DFT results

Compound & Space group & Theory & Remark & Result \\
\hline
Y3RuAg2 & P4/mmm & r2SCAN meta-GGA & - & reflectivity (450 nm) 38 %; reflectivity (550 nm) 51 %; reflectivity (633 nm) 52 %; reflectivity (650 nm) 52 % \\
Cu2InGaTe4 & I-4 & r2SCAN meta-GGA & without LO-TO splitting & highest-frequency Γ mode without LO–TO splitting 194 cm⁻¹ \\
ScPdPtAl & F-43m & r2SCAN meta-GGA & - & Drude plasma energy ħΩ_p 6.01 eV; Fermi velocity vF (rms) 7.08 ×10⁵ m/s; resistivity–mean free path product (ρλ) 9.81 ×10⁻¹⁶ Ω m² \\
Th3As4 & I-43d & r2SCAN+rVV10 & - & square root of the per-axis mean-square displacement (MSD) of Th at 0 K 0.029 Å; square root of the per-axis mean-square displacement (MSD) of As at 0 K 0.040 Å \\